{"compound": "GaCrTiC", "space_group": "P6₃mc, #186", "method": "r2SCAN meta-GGA", "plasma frequency [eV]": 1.68, "rms Fermi velocity [×10⁵ m/s]": 2.01, "resistivity times mean free path [×10⁻¹⁶ Ω m²]": 38.6, "lowest plasma frequency [eV]": 1.31, "highest plasma frequency [eV]": 1.84, "resistivity times mean free path along best axis [×10⁻¹⁶ Ω m²]": 31.7}